DFT results

Task: estimate the r2SCAN+rVV10 result for SiO2 in Cmc21.
Answer: cell volume V 1192 Å³, number of atoms in the cell 72 and volume per atom 16.55 Å³

Q: What does r2SCAN meta-GGA give for Pt2GaSb in Pmmn?
A: The unit cell volume is 150.3 Å³ and the number of atoms in the cell is 8.

Task: estimate the DFT (PBEsol) result for Ba2GaNbO6 in P4/mmm.
Answer: unit cell volume (Z = 1) 130.8 Å³ and volume per atom 13.08 Å³

Task: estimate the DFT-LDA result for B1 KF.
Answer: cell volume 138.3 Å³, number of formula units Z 4 and volume per atom 17.29 Å³

Task: estimate the DFT (PBEsol) result for ScCuAl₂ in P4/mmm, tetragonal.
Answer: unit cell volume (4 atoms) 63.51 Å³

Q: What does DFT (PBEsol) give for NbTiSi₄ in Amm2, orthorhombic?
A: The unit cell volume (Z = 2) is 171.8 Å³.

Q: What does MACE-MPA-0 (machine-learned potential) give for PtNi₂ in P-3m1, trigonal?
A: The unit cell volume (Z = 1) is 38.60 Å³.

Q: What does BEEF-vdW give for Ra₃Pd₈ in C2/m, monoclinic?
A: The conventional cell volume (Z = 2) is 560.6 Å³.

Q: What does r2SCAN+rVV10 give for Sn₂NiF₆ in P-3, trigonal?
A: The cell volume V is 121.7 Å³ and the number of formula units Z is 1.

Q: What does r2SCAN meta-GGA give for LiV₂N₃ in P6₃/mcm, hexagonal?
A: The unit-cell volume is 198.7 Å³ and the number of formula units Z is 4.

Q: What does PET-MAD-S 1.6 (machine-learned potential) give for LaCu₂B₂C in I4/mmm, tetragonal?
A: The unit cell volume (12 atoms) is 147.2 Å³.

Q: What does PET-OMat-S (machine-learned potential) give for Ti₂Mo₂Ru in I4/mmm, tetragonal?
A: The cell volume V is 153.4 Å³, the number of atoms in the cell is 10 and the volume per atom is 15.34 Å³.

Q: What does r2SCAN meta-GGA give for CsSnI₃ in Pnma, orthorhombic?
A: The conventional cell volume (Z = 4) is 945.8 Å³.

Task: estimate the r2SCAN+rVV10 result for Bi₂NbSbO₈ in C2, monoclinic.
Answer: volume of the conventional unit cell (Z = 2) 315.4 Å³ and volume per atom 13.14 Å³

Task: estimate the DFT (PBE) result for SiSn in Imm2, orthorhombic.
Answer: volume of the unit cell 235.0 Å³, number of formula units Z 4 and volume per atom 29.37 Å³

Q: What does r2SCAN+rVV10 give for Ag₂HfTe₃ in P2₁/m, monoclinic?
A: The volume of the conventional unit cell is 341.0 Å³, the number of formula units Z is 2 and the volume per atom is 28.42 Å³.